First-principles data

Y2URu2 in Pbam was studied in r2SCAN, where its unit cell volume (10 atoms) equals 227.6 Å³.
Within MACE-MPA-0 (machine-learned potential), orthorhombic Sb$_{2}$SiO$_{5}$ in No. 36 is found to have a unit cell volume (Z = 4) of 454.4 Å³.